CsBrF₂ [P4/mmm] was studied in DFT (r2SCAN), where its magnetic moment equals 0.00 μB/formula unit.

Cr₂SnF₇ [P2] was studied in DFT (r2SCAN) (remark: the magnetic order is undecided), where its magnetic moment equals 6.2 μB/formula unit.

Mg₄Al₄Si₃ [Immm] was studied in DFT-PBEsol, where its magnetic moment equals 0.00 μB/formula unit.

half-Heusler DyNiSb was studied in HSE03 (remark: other calculations of this phase find no net moment), where its magnetic moment equals 5.02 μB/formula unit.

Co₄Pd [R3̄m] was studied in DFT (r2SCAN), where its magnetic moment equals 7.77 μB/formula unit.

Within DFT (r2SCAN), V₃NbFe₂ [P4/mmm] (remark: doubtful) is found to have a magnetic moment of 0.34 μB/formula unit.

Within r2SCAN+rVV10, ScTiSbO₆ [P2₁2₁2] is found to have a magnetic moment of 0.00 μB/formula unit.

Pd₈InBi₂ [Immm] was studied in DFT (r2SCAN), where its magnetic moment equals 0.00 μB/formula unit.

AgInTeSe [I2₁2₁2₁] was studied in HSEsol, where its magnetic moment equals 0.00 μB/formula unit.

Within r2SCAN+SOC, MoMnFeZn [F-43m] (remark: doubtful; another spin order may be lower) is found to have a magnetic moment of 4.88 μB/formula unit.

Within DFT (r2SCAN), TaCo6Ga [P4/mmm] (remark: another spin order may be lower) is found to have a magnetic moment of 5.82 μB/formula unit.

Within hybrid DFT (HSE06), BaZnF₄ [I4̄2m] is found to have a magnetic moment of 0.00 μB/formula unit.

BiVO4 [Pbcn] was studied in r2SCAN+rVV10, where its magnetic moment equals 0.00 μB/formula unit.

Within DFT (LDA), Ti₂PdAg [Fm3̄m] is found to have a magnetic moment of 0.00 μB/formula unit.

MoReTe₄ [P6̄m2] was studied in HSEsol (remark: another spin order may be lower), where its magnetic moment equals 1.00 μB/formula unit.

Within DFT (r2SCAN), Ce₂O₂(CN₂) [P3̄m1] is found to have a magnetic moment of 0.00 μB/formula unit.